crystal	symmetry	case	theory	magnetic moment per atom [μB/atom]	experimental value
Ba5Sr	Cm	-	r2SCAN meta-GGA	0.02	-
ZrCuAl	Imma	-	r2SCAN meta-GGA	0.35	-
C20H28Cu3N4O16	P-1	-	r2SCAN+rVV10	0.01	-
ZnSiAsP	I212121	-	r2SCAN+rVV10	0.00	-
rock-salt EuO	-	-	r2SCAN meta-GGA	3.49	saturation moment per atom 3.4 μB (NaCl type, 0 K)
NaAmSe2	R-3m	-	r2SCAN+rVV10	1.50	-
Ag2CuF4 (silver copper fluoride)	Cmce, No. 64	biaxial ε_∥ = +0.5%, (001) plane	SCAN	0.14	-
Mn2RuTe6 (manganese ruthenium telluride)	P-31m, No. 162	-	r2SCAN+rVV10	0.00	-